C6H4N2S2 in P21/c; r2SCAN+rVV10; E_form: 0.11 eV per atom
corundum-type Ti2O3 in R-3c, Li substituting for Ti, 1 in 16; BEEF-vdW; N(E) within ~0.4 eV of E_F: 0.536 states/eV per atom
Li5Mg2Ag5 in C2/m; r2SCAN; volume-normalized absorption cross section of a small nanosphere in water (400–700 nm): 27 μm²/μm³; volume-normalized absorption cross section of a small nanosphere in water (700–1350 nm): 1.7 μm²/μm³
DyCu4Be in P-6m2; r2SCAN; V/N: 13.9 Å^3/atom